1. MgCuBaF$_{7}$ (P2$_{1}$/c, No. 14): r2SCAN meta-GGA distance to the next valence band of its spin 0.00 eV
2. Ti$_{12}$Bi$_{15}$BaO$_{48}$ (P1, No. 1): r2SCAN meta-GGA distance to the next valence band of its spin 0.02 eV
3. Y$_{2}$CeK$_{3}$Se$_{6}$ (C2/m, No. 12): r²SCAN+rVV10 distance to the next valence band of its spin 1.49 eV, distance to the valence top of the other spin 1.45 eV
4. C6H10EuN3O11P2 (C2/c): r²SCAN+rVV10 distance to the next valence band of its spin 0.00 eV
5. MoPb$_{2}$KF$_{8}$ (P2/m, No. 10): r²SCAN+U distance to the next valence band of its spin 0.00 eV
6. MnSr$_{2}$Sb$_{2}$ (Pnma, No. 62): r²SCAN+rVV10 distance to the next valence band of its spin 0.13 eV
7. Pu$_{3}$AgK$_{2}$O$_{12}$ (C2/m, No. 12): r2SCAN meta-GGA distance to the next valence band of its spin 0.01 eV
8. TiNa$_{2}$Cl$_{4}$ (Pbam, No. 55): r²SCAN+U distance to the next valence band of its spin 0.00 eV
9. VAlLi$_{2}$O$_{4}$ (P$\bar{1}$, No. 2): r²SCAN+U distance to the next valence band of its spin 0.00 eV
10. Rb4Ce3YS8 (R-3m): r²SCAN+rVV10 distance to the next valence band of its spin 0.00 eV, distance to the valence top of the other spin 0.03 eV
11. FeAcPb$_{2}$O$_{6}$ (R3, No. 146): r²SCAN+U distance to the next valence band of its spin 0.07 eV
12. MnSrF$_{5}$ (C2/c, No. 15): r²SCAN+U distance to the next valence band of its spin 1.41 eV
13. MnZnKBr$_{5}$ (C2/c, No. 15): r²SCAN+U+rVV10 distance to the next valence band of its spin 0.00 eV
14. SrN (C2/m, No. 12): r2SCAN meta-GGA distance to the next valence band of its spin 0.04 eV
15. C$_{14}$H$_{9}$O$_{10}$S$_{2}$Yb (P$\bar{1}$, No. 2): r²SCAN+rVV10 distance to the next valence band of its spin 0.01 eV
16. FeSr$_{3}$NaO$_{6}$ (R$\bar{3}$c, No. 167): r²SCAN+U distance to the next valence band of its spin 0.00 eV
17. IrIn$_{2}$BiO$_{8}$ (Cmmm, No. 65): r2SCAN meta-GGA distance to the next valence band of its spin 0.23 eV
18. BaCo2V2O8 (R-3): r²SCAN+U distance to the next valence band of its spin 0.34 eV
19. Pu$_{2}$YRb$_{3}$Te$_{6}$ (C2/m, No. 12): r²SCAN+rVV10 distance to the next valence band of its spin 0.08 eV
20. RuLaBa$_{2}$O$_{6}$ (R$\bar{3}$, No. 148): r2SCAN meta-GGA distance to the next valence band of its spin 0.18 eV
21. V$_{3}$Rb$_{3}$O$_{8}$ (P$\bar{3}$m1, No. 164): r²SCAN+U distance to the next valence band of its spin 0.09 eV
22. Mg2CdIO6 (R3): r2SCAN meta-GGA distance to the next valence band of its spin 1.59 eV
23. MnGa2S4 (C2/c): r2SCAN meta-GGA distance to the next valence band of its spin 0.00 eV
24. UPCl10 (P-1): r²SCAN+rVV10 distance to the next valence band of its spin 0.05 eV, distance to the valence top of the other spin 1.13 eV
25. In$_{2}$Mn$_{2}$TlCl$_{7}$ (C2/m, No. 12): r²SCAN+U+rVV10 distance to the next valence band of its spin 0.07 eV
26. Y$_3$MnS$_6$ (Cmc2$_1$, No. 36): r2SCAN meta-GGA distance to the next valence band of its spin 0.01 eV
27. HgCuTl$_{2}$Br$_{6}$ (C2/m, No. 12): r²SCAN+rVV10 distance to the next valence band of its spin 0.37 eV
28. PuAgFrSe$_{3}$ (Cmcm, No. 63): r²SCAN+rVV10 distance to the next valence band of its spin 0.18 eV
29. SrCeInBr6 (P-31c): r²SCAN+U distance to the next valence band of its spin 0.00 eV, distance to the valence top of the other spin 0.20 eV
30. MnCsS$_{2}$ (C2/m, No. 12): r²SCAN+rVV10 distance to the next valence band of its spin 0.29 eV
31. Li3Ni2RuO6 (C2/m): r²SCAN+U distance to the next valence band of its spin 0.12 eV
32. Rb2Bi2NpS6 (C2/m): r²SCAN+rVV10 distance to the next valence band of its spin 0.28 eV